First-principles data

| Crystal | Symmetry | Theory | Result |
|---|---|---|---|
| Y₂V₂O₇ | No. 12 | GGA-PBEsol | volume of the unit cell (Z = 2) 311.8 Å³ |
| La2SbO2 | I4/mmm | MACE-MPA-0 (machine-learned potential) | volume of the unit cell 229.0 Å³; number of atoms in the cell 10; volume per atom 22.90 Å³ |
| AlSiAs | No. 160 | r²SCAN | volume of the unit cell (hexagonal axes, Z = 6) 397.1 Å³ |
| GaAlNSb | Pm | r²SCAN | volume of the unit cell (Z = 2) 146.2 Å³; volume per atom 18.28 Å³ |
| LaYAl₂O₆ | No. 11 | r²SCAN | volume of the unit cell (20 atoms) 211.6 Å³ |
| PbSiC2 | R3m | optB88-vdW | volume of the unit cell (hexagonal axes) 176.7 Å³; number of formula units Z 3 |
| Ba₂BiI | No. 166 | r²SCAN | volume of the unit cell (hexagonal axes) 568.3 Å³; number of formula units Z 3; volume per atom 47.36 Å³ |
| Ta5Ga3 | I4/mcm | r²SCAN | volume of the unit cell (Z = 4) 532.2 Å³ |
| dhcp Al | P63/mmc | GGA-PBEsol | volume of the unit cell (4 atoms) 64.95 Å³ |
| tantalum nitride (TaN) | No. 189 | PET-OMat-S (machine-learned potential) | volume of the unit cell (6 atoms) 69.36 Å³ |
| SrAg2F4 | C2/m | r²SCAN | volume of the unit cell (14 atoms) 253.0 Å³ |
| La₃Ge₂N₃O₄ | No. 71 | RPBE | volume of the unit cell (Z = 2) 325.3 Å³ |
| C₁₈H₄F₄N₄S₄ | No. 2 | r2SCAN+rVV10 | volume of the unit cell 401.1 Å³; number of atoms in the cell 34; volume per atom 11.80 Å³ |
| Co₃NiSi₈ | No. 221 | r²SCAN | volume of the unit cell 150.8 Å³; number of atoms in the cell 12; volume per atom 12.57 Å³ |
| ordered InP₀.₅As₀.₅ | No. 6 | GGA-PBEsol | volume of the unit cell 321.0 Å³; number of atoms in the cell 12; volume per atom 26.75 Å³ |
| Mg₂CdWTe₆ | No. 87 | PET-OMAD-S (machine-learned potential) | volume of the unit cell 586.7 Å³; number of atoms in the cell 20 |